Calculations on rock-salt YbS [Fm-3m] with PBE+D3 yield a unit-cell volume (Z = 4) of 165.5 Å³. Calculations on LiB (lithium monoboride) [#194] with r²SCAN yield a unit-cell volume of 43.29 Å³ and a number of formula units Z of 2. With PBEsol+U, we obtain for Cu2MgSiSSe3 [Cm] a unit-cell volume of 332.1 Å³, a number of atoms in the cell of 16 and a volume per atom of 20.76 Å³. Calculations on Rb2CaCdF6 [Fm-3m] with rev-vdW-DF2 yield a unit-cell volume (Z = 4) of 716.7 Å³ and a volume per atom of 17.92 Å³. Calculations on NiFeCrS4 [Imma] with r²SCAN yield a unit-cell volume of 476.0 Å³ and a number of formula units Z of 4. With rigid-ion Morse (force field), we obtain for MgSnO3 (magnesium metastannate) [#11] a unit-cell volume (10 atoms) of 130.6 Å³ and a volume per atom of 13.06 Å³. With r²SCAN, we obtain for Pu2F5 [#15] a unit-cell volume of 411.6 Å³ and a number of formula units Z of 4. With r²SCAN, we obtain for Li6As2O6SeS [#146] a unit-cell volume (hexagonal axes) of 697.6 Å³ and a number of formula units Z of 3. With SCAN, we obtain for rock-salt strontium telluride a unit-cell volume (8 atoms) of 301.1 Å³ and a volume per atom of 37.64 Å³. With r²SCAN+rVV10, we obtain for HgFe2Se4 [I-4] a unit-cell volume of 348.7 Å³ and a number of formula units Z of 2. Calculations on R-niobium(V) oxide with MACE-MPA-0+D3(BJ) (machine-learned potential) yield a unit-cell volume of 198.2 Å³ and a number of atoms in the cell of 14. With HSE, we obtain for BiFeO3 (BFO) [#9] a unit-cell volume of 273.6 Å³, a number of atoms in the cell of 20 and a volume per atom of 13.68 Å³. Calculations on PdFe4Ni2 [#2] with GGA-PBEsol yield a unit-cell volume of 81.30 Å³, a number of formula units Z of 1 and a volume per atom of 11.61 Å³. Calculations on LiTa8W4N16 [#123] with r²SCAN yield a unit-cell volume of 307.1 Å³, a number of formula units Z of 1 and a volume per atom of 10.59 Å³. With optB88-vdW, we obtain for WPdNi4 [F-43m] a unit-cell volume of 290.6 Å³ and a number of atoms in the cell of 24. With r²SCAN+rVV10, we obtain for ThTl2Po3 [#12] a unit-cell volume (Z = 4) of 930.5 Å³ and a volume per atom of 38.77 Å³. With PET-OMat-S (machine-learned potential), we obtain for Ba3CaSe4 [#123] a unit-cell volume of 280.1 Å³ and a number of atoms in the cell of 8. With MACE-MPA-0 (machine-learned potential), we obtain for Ag2Li2SrP2 [#166] a unit-cell volume (hexagonal axes) of 396.5 Å³ and a number of formula units Z of 3. Calculations on RbTmW2O8 [P-3m1] with HSE yield a unit-cell volume of 242.2 Å³, a number of formula units Z of 1 and a volume per atom of 20.18 Å³. Calculations on TaMo2C3 [#187] with SevenNet-l3i5 (machine-learned potential) yield a unit-cell volume (Z = 2) of 129.2 Å³. Calculations on MoRuGe [#216] with vdW-DF-cx yield a unit-cell volume (12 atoms) of 198.2 Å³ and a volume per atom of 16.52 Å³. Calculations on GeO2 (germania) [#9] with GGA-PBE yield a unit-cell volume (24 atoms) of 402.3 Å³. Calculations on LaTlSSe [#187] with optB88-vdW yield a unit-cell volume of 248.9 Å³, a number of atoms in the cell of 8 and a volume per atom of 31.11 Å³. Calculations on NaMgGe [P4/nmm] with r²SCAN yield a unit-cell volume of 141.8 Å³, a number of atoms in the cell of 6 and a volume per atom of 23.63 Å³.